First-principles data

- Ta3N5 (space group Cmcm): r²SCANh (remark: the highest polar mode's) transverse optical phonon frequency at the Γ point 867 cm-1
- monoclinic W$_{2}$NdRbO$_{8}$ (space group C2/c): r²SCAN shifted to the HSE06 gap long-wavelength refractive index 2.04, high-frequency dielectric constant 4.17, index of refraction n for 589 nm light 2.09, double refraction at long wavelengths 0.043, birefringence Δn at 589 nm 0.046, Abbe's number 32
- Y2Te3 (space group Immm): HSE06+D3 heat of formation -1.64 eV/atom
- rock salt SnSe (space group Fm-3m), mobile holes (h⁺): HSE06 + spin-orbit coupling Seebeck coefficient (1e+18 cm⁻³ doping, 900 K) -10 μV/K, Seebeck coefficient (1e+19 cm⁻³ doping, 900 K) 23 μV/K, Seebeck coefficient (1e+20 cm⁻³ doping, 900 K) 165 μV/K, Seebeck coefficient (1e+21 cm⁻³ doping, 900 K) 98 μV/K
- monoclinic PdSe$_{2}$ (space group P2$_{1}$/c): r²SCAN+rVV10 effective electron mass at 23° to the c direction 0.35 mₑ, electron effective mass m$_{e}$* along the b direction 0.35 mₑ, electron eff. mass (23° off the (100) normal) 0.85 mₑ
- tetragonal CdCu$_{2}$Gd$_{2}$ (space group P4/mbm): r²SCAN (remark: metallic, and in good metals electrons carry most of the heat) B/G 2.62, longitudinal acoustic velocity 3.52 km s⁻¹, shear wave velocity 1.77 km s⁻¹, average sound velocity 1.99 km s⁻¹, T$_{D}$ 213 K, κ$_{ph}$,min 0.51 W/m·K
- TiO2-terminated SrTiO$_{3}$ (001) (cubic perovskite type) with a Sn (100) overlayer: r²SCAN+rVV10 interfacial spacing d 2.38 Å
- cubic spinel Ga$_{2}$ZnO$_{4}$: revTPSS cell volume per atom 10.6 Å3/atom
- orthorhombic CoGe$_{2}$ (201)/rhombohedral Cs$_{2}$O (10-14) interface: r²SCAN+rVV10 minimum distance across the interface d$_{min}$ 1.78 Å, potential step due to the interface dipole 3.27 eV
- monoclinic Ga$_{3}$LaO$_{6}$ (space group C2/m): a learned potential, on a structure that the potential relaxed and DFT didn't volume after relaxation with a machine-learning interatomic potential instead of DFT 12.66 Å3/atom, formation energy from a machine-learning potential on its own relaxed structure without DFT relaxation -2.594 eV/atom, ΔE$_{MLIP}$ vs. competing phases (MLIP-relaxed, not DFT-relaxed) 97 meV atom⁻¹
- rock salt ScN (space group Fm-3m): TPSS (remark: doubtful: the gap is so narrow that the bands may be crossed or inverted) calculated minimum direct band gap 0.999 eV [measured: smallest direct gap = 2.1 eV (rock-salt)]
- hexagonal WC (10-10)/rutile IrO$_{2}$ (110) interface: r²SCAN+rVV10 work of separation 2.31 J m-2, minimum distance across the interface d$_{min}$ 1.45 Å, CPD -0.51 eV
- triclinic Cu(NO$_{3}$)$_{2}$·6H$_{2}$O (space group P-1): r²SCAN+rVV10 hole effective mass along the a axis 20 mₑ
- tetragonal GaIn$_{8}$La$_{2}$ (space group P4/mmm): r²SCAN intensity reflection coefficient at 450 nm 65 %, intensity reflection coefficient at 550 nm 72 %, intensity reflection coefficient at 633 nm 74 %, intensity reflection coefficient at 650 nm 74 %
- tetragonal Bi$_{2}$AlGa (space group I-42d): HSE06 calculated E$_{g}$ (with SOC) 0.00 eV
- KNaNdTaO5 (space group P4/nmm): r²SCAN with HSE06 band edges (remark: only lower bounds) p-type limit of E$_{F}$ − E$_{V}$ 1.12 eV, E$_{C}$ − E$_{F}$ at the n-type dopability limit 0.00 eV